* La2RuN3 [Immm], double counting: fixed, bands: r2scan, kelvin: 600: r2SCAN+DMFT at 600 K with a fixed double counting magnetic-ion character at the poorer band edge in DMFT, set to 0 if gapless or if a wide band determines the gap 0.00 %
* PbF2 [Fm-3m]: DD-r2SCANH with spin-orbit coupling E$_g$^dir − E$_g$ (DD-r2SCANH) 0.13 eV
* monoclinic S$_7$Sc$_5$ [C2/m]: r2SCAN plasma energy 2.05 eV, root-mean-square Fermi velocity 4.46 ×10⁵ m/s, resistivity–mean free path product (ρλ) 55.7 ×10⁻¹⁶ Ω m², lowest plasma frequency ω$_p$ 0.87 eV, max. plasma freq. 3.15 eV, ρλ product along the best axis 24.3 ×10⁻¹⁶ Ω m²
* Zr2WB6 [P6/mmm]: r2SCAN average volume per atom 9.7 Å³ per atom